Simulation summary

Ti8FeCu3 (P4/mmm); r2SCAN meta-GGA; Drude plasma frequency: 3.31 eV; Fermi-surface rms average of vF: 3.32 ×10⁵ m/s; ρ·λ: 16.0 ×10⁻¹⁶ Ω m²; minimum plasma frequency: 2.30 eV; highest plasma frequency ωp in any direction: 3.71 eV; best-axis ρλ: 12.3 ×10⁻¹⁶ Ω m²